We ran r2SCAN meta-GGA on Mg5Ag5Zn2 (R-3m, rhombohedral) and found that its V/N is 18.1 Å^3/atom.

When SrFe3Cl12 (R3c) is calculated with r2SCAN+U+rVV10, the saturation magnetisation μ_0M_s is 0.32 T and the spin polarization P at the Fermi energy is 100 %.

We ran r2SCAN+U on NiMn2Sb2O10 (P42/mnm, tetragonal) and found that its net spin moment is 0.00 Bohr magnetons per atom.

We ran r2SCAN+rVV10 on rocksalt cadmium telluride (Fm-3m, cubic) (remark: metallic, and in good metals electrons carry most of the heat) and found that its electronic thermal conductivity at room temperature from the Wiedemann–Franz law (PBEsol+SOC) is 7.7 W/(m K), its bulk modulus divided by modulus of rigidity is 2.46, its compressional wave velocity is 3.50 km/s, its transverse sound velocity is 1.79 km/s, its average sound velocity is 2.01 km/s, its ΘD is 198 K and its theoretical minimum κL is 0.43 W/(m K). As measured, CdTe (F-43m) has a Debye temperature of 162 K. As measured, CdTe (zincblende, F-43m) has a longitudinal speed of sound of 3.4 km/s (300 K) and a transverse speed of sound of 1.7 km/s (300 K).

We ran r2SCAN with HSE06 band edges on V_O in strontium stannate (Imma, orthorhombic) (8g (0.25, 0.04, 0.25)) (remark: further charges may be stable; The perfect crystal gains by a distortion that a defect or a carrier set off in another calculation, so it is probably unstable at 0 K, and these numbers are for the undistorted form) and found that its zero-phonon line energy E_ZPL for capture of a hole by the defect with charge +1 is 2.70 eV and its ⟨ħω⟩ (h⁺ capture, initial q = +1) is 46 meV.

We ran DFT (PBEsol) on Ge2Sn2TeSSe2 (Cm) and found that its bulk modulus K is 28 GPa.

We ran DD-RSH-CAM on As vacancy in GeAsSe (Pnna) and found that its transition level ε(3+/2+) measured from the VBM is 0.06 eV, its transition level ε(3+/2+) measured down from the CBM is 2.50 eV, its transition level ε(2+/+) measured from the VBM is 0.33 eV, its transition level ε(2+/+) measured down from the CBM is 2.23 eV, its transition level ε(+/0) measured from the VBM is 1.04 eV and its transition level ε(+/0) measured down from the CBM is 1.52 eV.

When Ti3NbAl2 (P-3m1, trigonal) is calculated with r2SCAN+rVV10, the V/N is 16.5 Å^3/atom.

When NiRh4CuGa2 (P4/mmm) is calculated with r2SCAN meta-GGA, the elastic modulus c11 is 363 GPa, the elastic modulus c12 is 108 GPa, the elastic modulus c13 is 185 GPa, the elastic modulus c33 is 285 GPa, the elastic modulus c44 is 127 GPa and the elastic modulus c66 is 50.3 GPa.

When V6InSb (Pm-3, cubic) is calculated with r2SCAN + SOC, the V orbital moment for magnetization along [111] is -0.018 μB and the V orbital moment for magnetization along [2 −1 −1] is -0.019 μB.

We ran r2SCAN meta-GGA on Zr2Au (C2/m) and found that its Bader partial charge averaged over Zr sites is 0.78 e and its Bader partial charge averaged over Au sites is -1.55 e.

We ran MACE-MPA-0 (machine-learned potential) on ScMnNi4 (F-43m, cubic) (remark: without LO-TO splitting) and found that its ω_max(Γ) is 341 1/cm.

We ran r2SCAN meta-GGA on CoPdAu (P4/nmm, tetragonal) and found that its minimum Co–Co interatomic distance is 2.38 Å, its shortest Co–Pd bond length is 2.61 Å and its shortest Pd–Au bond length is 2.84 Å.

We ran r2SCAN meta-GGA on LiY6Al5 (Cmmm, orthorhombic) and found that its real part of the dielectric function at 633 nm is 0.47 and its ε2 at 633 nm is 28.

We ran r2SCAN meta-GGA on La2Cu4AlGe3 (P-4m2, tetragonal) and found that its Bader partial charge averaged over La sites is 1.52 e, its Bader partial charge averaged over Cu sites is -0.56 e, its Bader partial charge averaged over Al sites is 1.11 e and its Bader partial charge averaged over Ge sites is -0.64 e.

When Th2Pd (I4/mcm) is calculated with r2SCAN meta-GGA, the R(450 nm) is 69 %, the R(550 nm) is 73 %, the R(633 nm) is 72 % and the R(650 nm) is 71 %.